Calculated properties

When tetragonal Ag4AuO4 (space group No. 87) is calculated with r2SCAN, the CIELAB lightness L* is 59, the a* is 1, the CIELAB b* is -9 and the CIELAB chroma C* is 9.